r2SCAN meta-GGA predicts that HfNbO4 [I-4m2] has a mass per unit volume of 6.75 g/cm3, a formation energy ΔE_cp relative to the most competing phases of 115 meV atom⁻¹ and a cohesive energy of 7.22 eV atom⁻¹.